Computed values

Compound, Symmetry, System, Theory, Remark, Result, measured
Ti₆InSn, "P6̄m2, #187", at the lattice parameters of Ti₆InGe, DFT-LDA, -, electronic DOS in a window of about ±0.2 eV centered on the Fermi energy 0.795 states/eV per atom, -
Co₃Al₂, "P4/mmm, #123", "+1.5% (001) biaxial strain, out-of-plane dimension fixed", SevenNet-0 (machine-learned potential), -, energy relative to the unstrained structure 6.553 meV atom⁻¹; avg. in-plane stress (+ = tension) 5.836 GPa, -
NbTaS₃Te, "P3m1, #156", -, rVV10, -, formation energy -0.9 eV atom⁻¹, -
La₂Co, "R3̄m, #166", -, PBEsol+DMFT, -, maximum long-time d-shell magnetic moment in the paramagnetic phase 0.039 μB; maximum instantaneous local moment of a d shell 1.382 μB; quasiparticle mass enhancement factor m*/mb 1.044, -
CaPb₂SnCl₈, "P2/m, #10", -, r2SCAN shifted to the HSE06 gap + SOC, -, RI at 589 nm (24° from the c axis) 2.07; refractive index at 589 nm in a direction 23° from the a axis 2.09; refractive index along the b axis at 589 nm 2.11, -
calcium metatantalate (CaTa₂O₆), "C2/m, #12", electrons as charge carriers, r2SCAN + SOC, -, Seebeck coefficient α for a doping density of 1e+18/cm³ at 900 K -774 μV K⁻¹; Seebeck coefficient α for a doping density of 1e+19/cm³ at 900 K -576 μV K⁻¹; Seebeck coefficient α for a doping density of 1e+20/cm³ at 900 K -379 μV K⁻¹; Seebeck coefficient α for a doping density of 1e+21/cm³ at 900 K -194 μV K⁻¹, -
Li₂AgPaS₄, "P2/m, #10", -, r2SCAN + SOC, -, SOC-corrected r2SCAN band gap 0.42 eV, -
CsPb₂PuBr₈, "P2/m, #10", -, r2SCAN+rVV10, -, Pu-projected spin moment magnitude from a calculation with spin-orbit coupling 4.62 μB; net spin magnetisation including spin-orbit coupling 4.85 μB per formula unit, -
ordered Ba₀.₀₅Sr₀.₂Ca₀.₇₅, "P4/mmm, #123", -, r²SCAN, -, mass density 1.93 g/cc, -
AuSbF6, P-1, -, r²SCAN, -, hull distance 50 meV atom⁻¹; atomisation energy per atom 3.37 eV atom⁻¹; mass density 5.48 g/cc; ΔHf (incl. SOC) -1.943 eV atom⁻¹, -
CuTe₂Br, "P2₁/c, #14", -, HSE06 + SOC, -, 600 K intrinsic carrier concentration 1e+15 per cm³; 900 K intrinsic carrier concentration 1.3e+17 per cm³, -
LaHICl, "P6₃mc, #186", calculated at 300 K, r2SCAN+rVV10, -, v_median of heat carriers along the axis of largest κ 1.6 km s⁻¹; median relaxation time of heat-carrying phonons along the highest-κ direction 15 ps, -
Ti₃Fe₅, "P4/mmm, #123", -, r²SCAN, -, formation energy -0.1 eV atom⁻¹, -
CaAuBi₂, "P4/nmm, #129", -, r2SCAN+rVV10, -, g(EF) 0.44 per eV per atom, -
BiSeI, Pnma, -, r2SCAN+rVV10, -, net spin moment 0.0 Bohr magnetons per atom, -
BaHfN₂, "P4/nmm, #129", Nᵢ center, r2SCAN with HSE06 band edges, further charges may be stable, transition level ε(1+/0) measured from the VBM 1.11 eV; transition level ε(1+/0) measured down from the CBM 1.18 eV; transition level ε(0/1−) measured from the VBM 1.31 eV; transition level ε(0/1−) measured down from the CBM 0.98 eV, -
Sr6(BP4O16)(PO4), I-4c2, -, HSE, -, ε_inf 2.54; refractive index (RI) 1.59; n_max − n_min 0.001; sub-gap reflectivity R 0.052; electronic polarizability αe 36.8 Å³ per formula unit, -
orthorhombic magnesium silicon nitride, "Pna2₁, #33", -, r²SCAN, -, dimensionless Fröhlich hole–LO-phonon coupling strength 1.9; electron polaron coupling constant α 0.87, -
Ge/Al0.1875Ga0.8125As0.875P0.125 on Ge(110), -, -, HSE06 + SOC, -, valence-band edge of Ge above that of Al₀.₁₈₇₅Ga₀.₈₁₂₅As₀.₈₇₅P₀.₁₂₅ 0.742 eV; theoretical band gap of Ge 0.716 eV; theoretical band gap of Al₀.₁₈₇₅Ga₀.₈₁₂₅As₀.₈₇₅P₀.₁₂₅ 1.618 eV, -
SrNbVO₆, "P3, #143", "(112̄0)-oriented surface, O termination above O and O, from the bulk band edges", HSE, -, surface electron affinity χ 4.4 eV, -
MgV5O12, C2, +1% uniaxial strain along [100], HSE12s, -, theoretical Eg 1.7 eV, -
Heusler Pd₂MnSn, -, -, r²SCAN, -, maximum local magnetic moment 4.21 μB; Js 0.78 T; magnitude of the spin polarisation of the Fermi-level density of states 10 %, "ordered moment 4.2 μB (for Mn), saturation moment per atom 1.05 μB (ground state)"
Zr₁₀Cu₄InGa, "Cmmm, #65", -, vdW-DF2, doubtful: it includes the strain energy of another functional's geometry, formation energy -0.1 eV atom⁻¹, -
RbNdMnTe3, Cmcm, -, r2SCAN+rVV10 shifted to the HSE06 gap, -, refractive index na at 589 nm 3.08; refractive index along the b axis at 589 nm 2.64; real part of the refractive index for E ∥ c at 589 nm 3.10, -